Calculated properties

Formula, Space group, System, Functional, Remark, Result
cubic palladium zinc boride (Pd₆Zn₂B), "Fm3̄m, No. 225", -, r2SCAN meta-GGA, -, volume per atom 14.0 Å³/atom
triclinic yttrium tantalum oxide (Y₃TaO₇), "P1̄, No. 2", -, r2SCAN meta-GGA, -, second-order elastic constant C11 300 GPa; second-order elastic constant C12 113 GPa; second-order elastic constant C13 120 GPa; second-order elastic constant C22 256 GPa; second-order elastic constant C23 96.8 GPa; second-order elastic constant C33 306 GPa
monoclinic As1 S1 Sn4 Te2, "P2/m, No. 10", -, r2SCAN+rVV10, -, real part of the dielectric function at 633 nm -9.0; imaginary permittivity ε″ at 633 nm 49
tetragonal magnesium calcium rhodium germanide (MgCaRh₂Ge₂), "P4mm, No. 99", -, PBEsol+DMFT, -, max. long-lived d moment (PM state) 0.033 μB; largest equal-time local magnetic moment of any d shell 1.145 μB; ratio of the quasiparticle effective mass to the band mass 1.040
YbSiBr6, P-1, -, r2SCAN+rVV10, -, density ρ 4.05 g/cm3; energy relative to the most stable decomposition products 8 meV per atom; atomization energy per atom 3.39 eV atom⁻¹; DOS at EF 0.61 per eV per atom
Hf3Ir2CuInSb2, Imm2, -, DFT (PBEsol), -, total magnetic moment per atom 0.00 Bohr magnetons per atom
beta-zirconium monosilicide, -, -, r2SCAN meta-GGA, doubtful, Fermi-surface average of vF 5.014 10⁵ m/s
monoclinic Cr1 O8 P2 Pa1, "C2/m, No. 12", -, r2SCAN+U shifted to the HSE06 gap, -, "E_onset (direct absorption, α = 1/μm) 3.63 eV; theoretical onset–gap separation (E_onset − E_gap) 0.48 eV; E_onset (direct absorption, α = 10/μm) 5.61 eV; α_dir(589 nm) 0.00 per μm; ideal solar cell efficiency for a 0.5 μm thick absorber with direct absorption only 1.0 %"
tetragonal yttrium manganese zinc carbide (Y₂MnZnC), "P4/mmm, No. 123", -, r2SCAN meta-GGA, -, number of 4d electrons per yttrium atom in filled states 2.3; EF-referenced center of mass of the occupied Y 4d partial DOS -2.04 eV; number of 3d electrons per manganese atom in filled states 5.5; EF-referenced center of mass of the occupied Mn 3d partial DOS -2.87 eV; number of 3d electrons per zinc atom in filled states 9.9; EF-referenced center of mass of the occupied Zn 3d partial DOS -7.09 eV
Fd-3m LaPt2(100) on I41/amd TiO2(112), -, -, r2SCAN+rVV10 with HSE06 band edges, this method failed a lab check: a barrier's change between two metals on one substrate, Schottky barrier to the conduction band 0.164 eV; Schottky barrier to the valence band 3.43 eV
orthorhombic Pd-Au-Bi compound Pd₅AuBi₂, "Pmma, No. 51", -, r2SCAN meta-GGA, -, ρλ product along the least favorable axis 23.4 ×10⁻¹⁶ Ω m²
trigonal Li-Sr-Ca-Bi compound Li₂SrCaBi₂, "P3̄m1, No. 164", -, r2SCAN meta-GGA, -, formation energy from the elements -0.98 eV atom⁻¹
hexagonal Zr-Ga-Sn compound Zr₆GaSn₂, "P6̄2m, No. 189", -, r2SCAN meta-GGA, -, mean atoms-in-molecules (AIM) basin volume for Zr 18.8 Å^3; mean atoms-in-molecules (AIM) basin volume for Ga 24.6 Å^3; mean atoms-in-molecules (AIM) basin volume for Sn 31.4 Å^3
alpha-SnS, Pnma, "In on Sn's site, in the growth that favours it most", r2SCAN+rVV10 with HSE06 band edges, -, energy of formation for net charge +1 with the electron chemical potential at the VBM 0.66 eV; energy of formation for net charge 0 with the electron chemical potential at the VBM 0.80 eV; energy of formation for net charge -1 with the electron chemical potential at the VBM 1.12 eV
Ga2AlBSb4, P3m1, -2% biaxial strain in the (0001) plane, DFT (PBEsol), -, volume per atom 25.1 Å³/atom
AgZn2GaO4, I-42m, "(001) surface, ending in half a plane of Zn over 2 O, from the bulk band edges", HSE06 hybrid DFT, -, valence band maximum below the vacuum level 6.16 eV
Tl3Ca2CeSe6, C2/m, -, r2SCAN+rVV10, -, real part of the dielectric function at 633 nm 6.5; imaginary permittivity ε″ at 633 nm 5.4
tetragonal NaGdRe₄O₁₆·4H₂O, "P4̄n2, No. 118", -, r2SCAN shifted to the HSE06 gap, -, "E_onset (direct absorption, α = 1/μm) 5.81 eV; theoretical onset–gap separation (E_onset − E_gap) 0.05 eV; E_onset (direct absorption, α = 10/μm) 5.81 eV; α_dir(589 nm) 0.00 per μm; ideal solar cell efficiency for a 0.5 μm thick absorber with direct absorption only 0.0 %"
orthorhombic In₃SbTe₂ (IST), "Immm, No. 71", -, r2SCAN meta-GGA, -, formation energy from the elements -0.32 eV atom⁻¹
diamond cubic Si, Fd-3m, Al on Si's site next to Al on Si's site, HSE06 hybrid DFT, -, "association energy (EF at the VBM, positive = bound) 0.67 eV; association energy (EF at midgap, positive = bound) -0.37 eV; association energy (EF at the CBM, positive = bound) -0.83 eV; association energy (neutral pair from neutral constituents, positive = bound) 0.67 eV"
rhombohedral B4 Ce1 O12 Y3, "R32, No. 155", -, r2SCAN+U, -, energy offset ΔE to the next same-spin valence band 1.70 eV; separation of the valence-band edges of the two spin channels 1.70 eV
PbY16Zn7S32, P-43m, (100) surface, r2SCAN meta-GGA, may be polar, surface energy per unit area 0.75 J m⁻²
Ba4GeSb, Pnma, -, r2SCAN meta-GGA, -, number of 5s electrons per antimony atom in filled states 1.8; EF-referenced center of mass of the occupied Sb 5s partial DOS -9.01 eV; number of 5p electrons per antimony atom in filled states 4.9; EF-referenced center of mass of the occupied Sb 5p partial DOS -2.26 eV
monoclinic Cu-Ag-In compound Cu₂Ag₈In, "C2/m, No. 12", -, r2SCAN meta-GGA, -, mean Bader charge on copper atoms 0.11 e; mean Bader charge on silver atoms -0.09 e; mean Bader charge on indium atoms 0.47 e
KAlVBr6, P-31c, -, r2SCAN+U+rVV10 shifted to the HSE06 gap, -, refractive index in the long-wavelength limit 1.83; high-frequency relative permittivity 3.33; index of refraction at 589 nm 1.87; optical birefringence (λ → ∞) 0.041; refractive-index anisotropy at 589 nm 0.050; Abbe's number 29
MoWPt2Pd2, Pmm2, 1 + 1 superlattice, r2SCAN meta-GGA, -, W–neighbour distance averaged over the 12 closest atoms 2.765 angstrom
Nb3As, P42/n, (110) surface, r2SCAN meta-GGA, -, surface energy per unit area 1.66 J m⁻²
hexagonal Mg-Au-Zn compound Mg₅Au₃Zn, "P6₃/mcm, No. 193", -, r2SCAN meta-GGA, -, bare plasma frequency ωpl 6.40 eV; RMS Fermi velocity 10.6 ×10⁵ m/s; figure of merit ρ0λ 13.4 ×10⁻¹⁶ Ω m²; plasma frequency along the direction where it is lowest 6.36 eV; highest plasma frequency ωp in any direction 6.47 eV; resistivity × MFP along the best axis 12.9 ×10⁻¹⁶ Ω m²
orthorhombic lanthanum indium telluride (La₂InTe), "Cmcm, No. 63", -, r2SCAN+rVV10, -, dNN(In–In) 3.02 angstrom; first-neighbor distance r(La–Te) 3.19 angstrom
hexagonal C2 Cr4 Ge1 S1, "P6̄m2, No. 187", -, r2SCAN meta-GGA, -, main component Vzz of the EFG tensor at Ge -19.1 ×10²¹ V/m²; (Vxx − Vyy)/Vzz at the Ge site 0.00; unsigned quadrupole coupling constant (QCC) of Ge 90.6 MHz; highest NQR transition frequency for Ge 15.1 MHz; main component Vzz of the EFG tensor at C 0.18 ×10²¹ V/m²; (Vxx − Vyy)/Vzz at the C site 0.00
hexagonal V-Ir-Ga compound VIrGa, "P6̄2m, No. 189", -, DFT (PBEsol), -, formation energy from the elements -0.49 eV atom⁻¹
Sr2InBi5, I4/mmm, -, r2SCAN+rVV10, -, small-sphere absorption in water over the 400–700 nm range 16 μm²/μm³; small-sphere absorption in water over the 700–1350 nm range 2.6 μm²/μm³